First-principles data

Calculations on Tl2Ca3Br8 (space group C2/m) with HSE06 yield a calculated Eg (direct) of 5.03 eV, a calculated band gap with SOC of 4.59 eV and a calculated smallest same-k valence-to-conduction gap with SOC of 4.61 eV.
With HSE06, we obtain for orthorhombic barium zinc fluoride (space group Cmc2_1) a calculated band gap of 7.16 eV.
With r2SCAN, Reuss's bound at 300 K, we obtain for monoclinic MgZn3O4 (space group Cm) a bulk modulus in the Reuss approximation at room temperature from the r2SCAN meta-GGA of 138.7 GPa.
With r2SCAN+rVV10, we obtain for Sr4GaBi4 (space group P42/nmc) a cell volume per atom of 36.2 Å³ per atom.
With r2SCAN, we obtain for ZnAl (space group R-3m) a Zn 3d orbital occupancy per atom of 9.9, a normalized first moment of the occupied Zn 3d projected density of states about EF of -8.00 eV, an Al 3p orbital occupancy per atom of 2.6 and a normalized first moment of the occupied Al 3p projected density of states about EF of -4.59 eV.
With r2SCAN, we obtain for monoclinic Ca6AgAu3 (space group P2_1/m) a Bader volume averaged over Ca sites of 17.5 Å³, a Bader volume averaged over Ag sites of 42.6 Å³ and a Bader volume averaged over Au sites of 48.2 Å³.
With r2SCAN+rVV10 shifted to the HSE06 gap, we obtain for rhombohedral NaPu2Br6 (space group R3) a static refractive index n(0) of 2.17, an electronic contribution to the dielectric constant of 4.72, a n at 589 nm of 1.87, a double refraction at long wavelengths of 0.688, a double refraction for 589 nm light of 0.353 and an absorption threshold for vertical transitions at α = 1 μm⁻¹ of 0.93 eV.
With r2SCAN+SOC, we obtain for LiTl3O2 (space group C2/m) a hole-band spin splitting of 0.00 meV, an α (VB spin splitting) of 0.00 eV Å, a conduction-electron spin splitting of 0.00 meV and a spin-splitting coefficient αCB of 0.00 eV Å.
With r2SCAN+rVV10, we obtain for trigonal BaMg2Bi2(0001) with a fluorite CaF2(111) overlayer a work of separation (WoS) of 0.40 J m-2, a minimum distance across the interface d_min of 2.00 angstrom and a dipole potential step across the interface of -1.29 eV.
Calculations on MgSnP2O7 (space group P-1) with r2SCAN yield a ⟨q_Bader⟩(Mg) of 1.79 e, a ⟨q_Bader⟩(Sn) of 1.56 e, a ⟨q_Bader⟩(P) of 3.87 e and a ⟨q_Bader⟩(O) of -1.59 e.
With LDA, we obtain for tetragonal Cu3AgCl4 (space group I-42m) (-0.8% biaxial strain in the (001) plane) a calculated direct gap Eg,dir of 0.285 eV.
Calculations on holes in tetragonal TiFe4Si3 (space group P4/mmm) with HSE06+SOC yield a thermopower at 900 K for a doping level of 1e+18 cm⁻³ of 604 uV/K, a thermopower at 900 K for a doping level of 1e+19 cm⁻³ of 468 uV/K and a thermopower at 900 K for a doping level of 1e+20 cm⁻³ of 276 uV/K.
With r2SCAN, we obtain for tetragonal La2MgPd4Zn3 (space group P-4m2) a width of the hyperbolic region of 0.00 eV and a mean interband ε″ (800–2500 nm) of 45.
Calculations on monoclinic Mg3Te2Se (space group Cc) with GW (G0W0@r2SCAN) yield a calculated band gap of 4.05 eV.
With r2SCAN, we obtain for trigonal Li3LaBi2 (space group P-3m1) a phonon free energy at 50 K of 32 meV atom⁻¹, a phonon free energy at 100 K of 26 meV atom⁻¹, a phonon free energy at 200 K of 5 meV atom⁻¹, a phonon free energy at 298 K of -28 meV atom⁻¹, a phonon free energy at 600 K of -169 meV atom⁻¹ and a phonon free energy at 1000 K of -416 meV atom⁻¹.
With r2SCAN, we obtain for PdAg2Al6 (space group Immm) a reflectivity (450 nm) of 51 %, a reflectivity (550 nm) of 31 %, a reflectivity (633 nm) of 66 % and a reflectivity (650 nm) of 72 %.